DFT results

[rev-vdW-DF2] Hf4MoPd (space group P4/mmm), (101) surface, 9.4 Å film (remark: doubtful: it includes the strain energy of another functional's geometry): specific surface energy = 2.3 J/m²
[r2SCAN+D4] C9 La1 (space group R3̄m), (001) surface plane: specific surface energy = 0.2 J/m²
[optB88-vdW] Al3 Nb1 Ti2 (space group P3̄m1), (112̄0) surface plane, 9.0 Å thick film (remark: doubtful: it includes the strain energy of another functional's geometry): specific surface energy = 1.7 J/m²
[HSE06] CaZn (space group Pm-3m), (110) surface, 20.4 Å film (remark: doubtful: it includes the strain energy of another functional's geometry): specific surface energy = 0.7 J/m²
[r²SCAN] MoZn3 (space group P63/mmc), (0001) surface, 15.5 Å film: specific surface energy = 1.8 J/m²
[r²SCAN] Si2 Ta2 Ti1 (space group P4/mbm), (100) surface plane, 6.6 Å thick film: specific surface energy = 3.0 J/m²
[PBEsol] B1 Hf5 Ir3 (space group P6₃/mcm), (0001) surface plane: specific surface energy = 2.0 J/m²
[r²SCAN] Ag1 Cu3 F6 (space group C2/m), (201̄) surface plane, outermost layer 2 F, subsurface F, pattern: 1 of 2 that end so: specific surface energy = 0.3 J/m²
[r2SCAN+rVV10] Hf1 O6 Ti2 (space group I4₁/amd), (102) surface plane: specific surface energy = 1.1 J/m²
[r²SCAN] Ba2 Co1 Cu2 O7 Y1 (space group Ima2), (110) surface plane: specific surface energy = 1.1 J/m²
[r²SCAN] SrLa2Te4 (space group I-42d), (211) surface: specific surface energy = 0.5 J/m²
[r²SCAN] Ba1 Cu1 Sn2 (space group Cmcm), (001) surface plane, 6.9 Å thick film: specific surface energy = 0.8 J/m²
[r²SCAN] Nd2 O7 Ru2 (space group Fd3̄m), (111) surface plane (remark: may be polar): specific surface energy = 1.1 J/m²
[rev-vdW-DF2] Al1 Ba1 Ga3 (space group I4mm), (100) surface plane, 13.6 Å thick film (remark: doubtful: it includes the strain energy of another functional's geometry): specific surface energy = 0.8 J/m²
[SG4] Ni2 Pd1 Sn4 (space group C2/m), (001) surface plane, 10.1 Å thick film (remark: doubtful: it includes the strain energy of another functional's geometry): specific surface energy = 1.2 J/m²
[vdW-DF2] Cd5 Mg1 Te6 (space group Cm), (010) surface plane, 6.9 Å thick film (remark: doubtful: it includes the strain energy of another functional's geometry): specific surface energy = 0.3 J/m²
[PBEsol] Ba1 Ir1 P1 (space group Cmce), (010) surface plane, 7.7 Å thick film: specific surface energy = 1.4 J/m²
[r2SCAN+rVV10] Cu1 P10 (space group P1̄), (011) surface plane, outermost layer P, subsurface 3 P: specific surface energy = 0.2 J/m²
[r²SCAN] double perovskite Sr₂CuTeO₆, (301) surface plane: specific surface energy = 1.2 J/m²
[r²SCAN] 6H-perovskite Ba₃MgRu₂O₉, (112̄6) surface plane: specific surface energy = 1.2 J/m²
[r²SCAN] Ag2 O3 S1 (space group P2₁/c), (010) surface plane, outermost layer Ag, subsurface Ag and O: specific surface energy = 0.5 J/m²
[r²SCAN] Er5 Pt2 Tl4 (space group Pbam), (210) surface plane: specific surface energy = 1.1 J/m²
[r²SCAN] CaCr4C4 (space group I4/m), (120) surface: specific surface energy = 1.8 J/m²
[HSE06] FeCoSi (space group P-62m), (10-10) surface, 20.3 Å film (remark: doubtful: it includes the strain energy of another functional's geometry): specific surface energy = 2.3 J/m²